HSE06+D3 gives C4Cl4S3 (space group P-1) (pressure: 1 GPa) a maximum first-shell Cl–neighbour separation r_max of 2.032 Å and a volume change of -10.20 %.